Ag2CuFeF7 (11-1) [C2/c, No. 15], F-terminated, with F and F beneath, from the bulk band edges by HSE06 -> E_vac − E_CBM 5.29 eV